DFT results

Ag2AlAsSe4 (I-4); DFT (r2SCAN) (remark: signs depend on the cell's orientation); second harmonic generation (SHG) coefficient d<sub>14</sub>: 51.3 pm/V; second harmonic generation (SHG) coefficient d<sub>31</sub>: 20.9 pm/V
SrGe<sub>6</sub>N<sub>8</sub> (Imm2); DFT (r2SCAN) (remark: signs depend on the cell's orientation); second harmonic generation (SHG) coefficient d<sub>33</sub>: -8.38 pm/V; second harmonic generation (SHG) coefficient d<sub>32</sub>: 3.28 pm/V; second harmonic generation (SHG) coefficient d<sub>31</sub>: 1.23 pm/V
Cs4Au6S5 (P31m); DFT (r2SCAN) (remark: signs depend on the cell's orientation); second harmonic generation (SHG) coefficient d<sub>33</sub>: 8.01 pm/V; second harmonic generation (SHG) coefficient d<sub>31</sub>: -2.15 pm/V; second harmonic generation (SHG) coefficient d<sub>11</sub>: -0.54 pm/V
Sn<sub>4</sub>SeS<sub>3</sub> (Pm); DFT (r2SCAN) (remark: signs depend on the cell's orientation); second harmonic generation (SHG) coefficient d<sub>33</sub>: -15.2 pm/V; second harmonic generation (SHG) coefficient d<sub>12</sub>: 12.4 pm/V; second harmonic generation (SHG) coefficient d<sub>11</sub>: 6.66 pm/V; second harmonic generation (SHG) coefficient d<sub>32</sub>: 6.30 pm/V; second harmonic generation (SHG) coefficient d<sub>31</sub>: 2.06 pm/V; second harmonic generation (SHG) coefficient d<sub>13</sub>: 0.94 pm/V
lanthanum indium selenide La<sub>5</sub>InSe<sub>8</sub> (I-4); DFT (r2SCAN) (remark: signs depend on the cell's orientation); second harmonic generation (SHG) coefficient d<sub>14</sub>: 16.6 pm/V; second harmonic generation (SHG) coefficient d<sub>31</sub>: 6.27 pm/V
CdZnSe2 (P-4m2); DFT (r2SCAN) (remark: signs depend on the cell's orientation); second harmonic generation (SHG) coefficient d<sub>31</sub>: -26.6 pm/V
BaCuPS<sub>4</sub> (I-4); DFT (r2SCAN) (remark: signs depend on the cell's orientation); second harmonic generation (SHG) coefficient d<sub>31</sub>: -35.8 pm/V; second harmonic generation (SHG) coefficient d<sub>14</sub>: -18.5 pm/V
La2Ti2O7 (Cmc21); DFT (r2SCAN) (remark: signs depend on the cell's orientation); second harmonic generation (SHG) coefficient d<sub>33</sub>: 9.21 pm/V; second harmonic generation (SHG) coefficient d<sub>31</sub>: 7.05 pm/V; second harmonic generation (SHG) coefficient d<sub>32</sub>: -1.25 pm/V
Ag<sub>3</sub>SF (R3); DFT (r2SCAN) (remark: signs depend on the cell's orientation); second harmonic generation (SHG) coefficient d<sub>22</sub>: -20.1 pm/V; second harmonic generation (SHG) coefficient d<sub>11</sub>: 19.7 pm/V; second harmonic generation (SHG) coefficient d<sub>31</sub>: -11.4 pm/V; second harmonic generation (SHG) coefficient d<sub>33</sub>: 4.10 pm/V
ABW-type RbAlSiO<sub>4</sub>; DFT (r2SCAN) (remark: signs depend on the cell's orientation); second harmonic generation (SHG) coefficient d<sub>32</sub>: 0.44 pm/V; second harmonic generation (SHG) coefficient d<sub>33</sub>: -0.26 pm/V; second harmonic generation (SHG) coefficient d<sub>31</sub>: 0.00 pm/V
KVO<sub>2</sub>(SO<sub>4</sub>) (P2<sub>1</sub>2<sub>1</sub>2<sub>1</sub>); DFT (r2SCAN) (remark: signs depend on the cell's orientation); second harmonic generation (SHG) coefficient d<sub>14</sub>: -0.80 pm/V
BaSrCu<sub>2</sub>S<sub>2</sub>F<sub>2</sub> (P4mm); DFT (r2SCAN) (remark: signs depend on the cell's orientation); second harmonic generation (SHG) coefficient d<sub>31</sub>: -5.32 pm/V; second harmonic generation (SHG) coefficient d<sub>33</sub>: -0.13 pm/V